Q: What does r2SCAN give for Fe7ZnAl4 in P-3m1, no. 164?
A: The charge-current spin polarization P_j is 81 %.